Computed values

[r²SCAN+U] Er2Mn2O7 (space group Fd-3m): E_VBM − E_VBM(opposite spin) = 0.01 eV, energy separation between the spin-up and spin-down conduction band minima = 1.26 eV
[a thermal average over PBEsol's bands (fitted to HSE06's, with spin-orbit coupling)] CdI2-type GeI2 (space group P-3m1), carriers: electrons: electron conductivity effective mass (HSE06) = 0.319 m_e
[r²SCAN shifted to the HSE06 gap] monoclinic YSi₄B₁₈C (space group C2/m): n (λ = 589 nm, E at 37° to c) = 3.22, refractive index nb at 589 nm = 3.33, n (λ = 589 nm, E at 52° to a) = 3.37
[PBEsol] orthorhombic Rh₄TiLa₂Si₃ (space group C222), Ge substituting for Si (5-fold site), 1 of 9 replaced: density of electronic states g(E) within roughly 0.4 eV on either side of the Fermi level = 0.686 states/eV per atom
[r2SCAN] tetragonal VCuF₆ (space group I4/mmm): ΔHf = -2.62 eV per atom
[r2SCAN] orthorhombic SrGe₂F₁₁ (space group Ima2): energy above the hull (EAH) = 67 meV atom⁻¹, cohesive energy of the solid = 4.12 eV per atom, ρ = 3.22 g/cm^3
[r2SCAN] trigonal Ir₂BaP₂ (space group P3₂21): calculated energy band gap = 0.24 eV
[PBEsol] orthorhombic Al₅Cu₆Nb (space group Cmmm) (remark: doubtful: it relaxed to a cell whose proportions differ from the given one's by over 8%): minimum optical phonon frequency ω_min at the Γ point (imaginary modes negative) = 40.33 cm^-1
[r²SCAN+U] trigonal NpFe₂Ba₃O₉ (space group P-3m1): ΔHf = -2.83 eV per atom
[r2SCAN] monoclinic HgCa₄O₅ (space group C2/m): net spin moment = 0.00 Bohr magnetons per atom
[r2SCAN] monoclinic Na₂Y₃Te₄O₁₂Cl₃ (space group C2/c): me* along b = 1.0 m_e, conduction-band effective mass at 4° from the a axis = 1.9 m_e, effective mass of electrons at an angle of 4° to the normal of the ab plane = 2.6 m_e
[HSE06] rhombohedral SmNaSe₂ (space group R-3m), Mg substituting for Sm (remark: 4f levels left out): (+/-) CTL above the VBM = 0.39 eV, (+/-) CTL below the CBM = 2.15 eV
[PBEsol] AuSrP, (100) slab, film thickness ~8 Å, plane indexed on the ordered lattice, Ag replacing the outermost Au atoms: ⟨dNN⟩ = 2.608 Å, separation of the outermost nuclei along the surface normal = 6.743 Å, substituent–host NN distance in the slab = 2.443 Å
[PBEsol] zinc-blende CdS, uniaxially strained by +2.4% along [111], zero transverse strain (remark: doubtful): one-third of the trace of the high-frequency dielectric tensor = 6.489, direction-averaged n(0) = 2.547 [experiment: unstrained CdS (hawleyite, F-43m): refractive index 2.5 (at 589 nm); unstrained CdS (zincblende, F-43m): electronic permittivity 5.27]
[r2SCAN] MnNi4 (space group I4/m), interstitial H: binding energy of a single interstitial H atom = -0.13 eV, change in cell volume induced by one extra hydrogen atom = 2.2 Å^3, M_tot(host cell + one H atom) − M_tot(host cell) = -0.32 Bohr magnetons, drop in the cell's total magnetization with one H atom added = 0.32 Bohr magnetons
[r²SCAN + SOC] ilmenite-type TiZnO₃, conduction electrons: maximum power factor divided by relaxation time at room temperature = 34 ×10¹⁰ W/(m K² s), maximum power factor divided by relaxation time at 600 K = 39 ×10¹⁰ W/(m K² s), maximum power factor divided by relaxation time at 900 K = 39 ×10¹⁰ W/(m K² s)